Computed values

With PET-OMAD, quasi-harmonic to first order, at constant pressure (on a structure that the potential relaxed and DFT didn't), we obtain for marcasite-type ruthenium diphosphide (RuP2) (Pnnm, No. 58) a constant-pressure heat capacity at 300 K from a machine-learning potential of 63.0 J/(mol K).
Calculations on Al₂CuP₄Si (I4̄2m, No. 121) with a learned potential, quasi-harmonic to first order, at constant pressure, on a structure that the potential relaxed and DFT didn't yield a constant-pressure heat capacity at 300 K from a machine-learning potential of 168.0 J/(mol K).
With a learned potential, quasi-harmonic to first order, at constant pressure, on a structure that the potential relaxed and DFT didn't, we obtain for Ce₃Te₄ (I4̄3d, No. 220) a constant-pressure heat capacity at 300 K from a machine-learning potential of 175.0 J/(mol K).
With a learned potential, quasi-harmonic to first order, at constant pressure, on a structure that the potential relaxed and DFT didn't, we obtain for BaLa2PtO5 (P4/mbm) a constant-pressure heat capacity at 300 K from a machine-learning potential of 193.5 J/(mol K).
With PET-OMAD, quasi-harmonic to first order, at constant pressure (on a structure that the potential relaxed and DFT didn't), we obtain for delafossite CoCuO₂ a constant-pressure heat capacity at 300 K from a machine-learning potential of 73.2 J/(mol K).
Calculations on AgAsCa (P6̄2m, No. 189) with PET-OMAD, quasi-harmonic to first order, at constant pressure (on a structure that the potential relaxed and DFT didn't) yield a constant-pressure heat capacity at 300 K from a machine-learning potential of 74.1 J/(mol K).
With PET-OMAD, quasi-harmonic to first order, at constant pressure (on a structure that the potential relaxed and DFT didn't), we obtain for CaMg2Sb2 (P-3m1) a constant-pressure heat capacity at 300 K from a machine-learning potential of 121.0 J/(mol K).
Calculations on 2H-copper indium oxide (CuInO2) with PET-MAD, quasi-harmonic to first order, at constant pressure (on a structure that the potential relaxed and DFT didn't) yield a constant-pressure heat capacity at 300 K from a machine-learning potential of 81.2 J/(mol K).
Calculations on Pd3Pb2S2 (R-3m) with PET-OMAD, quasi-harmonic to first order, at constant pressure (on a structure that the potential relaxed and DFT didn't) yield a constant-pressure heat capacity at 300 K from a machine-learning potential of 169.4 J/(mol K).
Calculations on CuNaSe (P6₃/mmc, No. 194) with a learned potential, quasi-harmonic to first order, at constant pressure, on a structure that the potential relaxed and DFT didn't yield a constant-pressure heat capacity at 300 K from a machine-learning potential of 73.8 J/(mol K).
With a learned potential, quasi-harmonic to first order, at constant pressure, on a structure that the potential relaxed and DFT didn't, we obtain for MgPd₃ (Pm3̄m, No. 221) a constant-pressure heat capacity at 300 K from a machine-learning potential of 96.4 J/(mol K).
With a learned potential, quasi-harmonic to first order, at constant pressure, on a structure that the potential relaxed and DFT didn't, we obtain for Hg₃Tb (P6₃/mmc, No. 194) a constant-pressure heat capacity at 300 K from a machine-learning potential of 102.8 J/(mol K).
With a learned potential, quasi-harmonic to first order, at constant pressure, on a structure that the potential relaxed and DFT didn't, we obtain for As₂Ni₂Tb (P4/nmm, No. 129) a constant-pressure heat capacity at 300 K from a machine-learning potential of 120.5 J/(mol K).
With a learned potential, quasi-harmonic to first order, at constant pressure, on a structure that the potential relaxed and DFT didn't, we obtain for Yb2Pb (P63/mmc) a constant-pressure heat capacity at 300 K from a machine-learning potential of 76.8 J/(mol K).
With a learned potential, quasi-harmonic to first order, at constant pressure, on a structure that the potential relaxed and DFT didn't, we obtain for zirconium monogermanide (ZrGe) (Cmcm, No. 63) a constant-pressure heat capacity at 300 K from a machine-learning potential of 47.2 J/(mol K).
With a learned potential, quasi-harmonic to first order, at constant pressure, on a structure that the potential relaxed and DFT didn't, we obtain for monoclinic lithium metatitanate (Li2TiO3) a constant-pressure heat capacity at 300 K from a machine-learning potential of 115.8 J/(mol K). As measured, it has a heat capacity of 26.54 cal/(mol K) (298 K).
With a learned potential, quasi-harmonic to first order, at constant pressure, on a structure that the potential relaxed and DFT didn't, we obtain for calcium magnesium orthosilicate olivine (CaMgSiO4) a constant-pressure heat capacity at 300 K from a machine-learning potential of 121.8 J/(mol K). When it is measured, the heat capacity is 29.4 cal/(mol K) (298 K).
With a learned potential, quasi-harmonic to first order, at constant pressure, on a structure that the potential relaxed and DFT didn't, we obtain for MgPd6SnB (P4/nmm) a constant-pressure heat capacity at 300 K from a machine-learning potential of 209.7 J/(mol K).
Calculations on AuTi₆Zn (Fm3̄m, No. 225) with a learned potential, quasi-harmonic to first order, at constant pressure, on a structure that the potential relaxed and DFT didn't yield a constant-pressure heat capacity at 300 K from a machine-learning potential of 190.4 J/(mol K).
Calculations on CdTb₂Tl₃ (P3m1, No. 156) with a learned potential, quasi-harmonic to first order, at constant pressure, on a structure that the potential relaxed and DFT didn't yield a constant-pressure heat capacity at 300 K from a machine-learning potential of 151.8 J/(mol K).
With PET-OMAD, quasi-harmonic to first order, at constant pressure, on a structure that the potential relaxed and DFT didn't, we obtain for YMg (Pm-3m) a constant-pressure heat capacity at 300 K from a machine-learning potential of 48.4 J/(mol K).
With a learned potential, quasi-harmonic to first order, at constant pressure, on a structure that the potential relaxed and DFT didn't, we obtain for AgF₁₂K₃Mg₄ (Im3̄m, No. 229) a constant-pressure heat capacity at 300 K from a machine-learning potential of 438 J/(mol K).
Calculations on MnInO3 (P63cm) with a learned potential, quasi-harmonic to first order, at constant pressure, on a structure that the potential relaxed and DFT didn't yield a constant-pressure heat capacity at 300 K from a machine-learning potential of 97.5 J/(mol K).
With a learned potential, quasi-harmonic to first order, at constant pressure, on a structure that the potential relaxed and DFT didn't, we obtain for LuNi2In (Fm-3m) a constant-pressure heat capacity at 300 K from a machine-learning potential of 98.8 J/(mol K).